When LaNiBi (F-43m) is calculated with r²SCAN, the root-mean-square displacement of La along one axis at 298 K is 0.081 Å, the root-mean-square displacement of Ni along one axis at 298 K is 0.120 Å and the root-mean-square displacement of Bi along one axis at 298 K is 0.083 Å. We ran r²SCAN on Cu<sub>2</sub>Yb (Imma) and found that its root-mean-square displacement of Yb along one axis at 298 K is 0.092 Å and its root-mean-square displacement of Cu along one axis at 298 K is 0.102 Å. We ran r²SCAN on Nd<sub>4</sub>Si<sub>2</sub>O<sub>7</sub>Se<sub>3</sub> (I4<sub>1</sub>/amd) and found that its root-mean-square displacement of Nd along one axis at 298 K is 0.077 Å, its root-mean-square displacement of Si along one axis at 298 K is 0.067 Å, its root-mean-square displacement of O along one axis at 298 K is 0.089 Å and its root-mean-square displacement of Se along one axis at 298 K is 0.097 Å. We ran r²SCAN on Al<sub>2</sub>Ga<sub>2</sub>La (I4/mmm) and found that its root-mean-square displacement of La along one axis at 298 K is 0.085 Å, its root-mean-square displacement of Ga along one axis at 298 K is 0.093 Å and its root-mean-square displacement of Al along one axis at 298 K is 0.098 Å.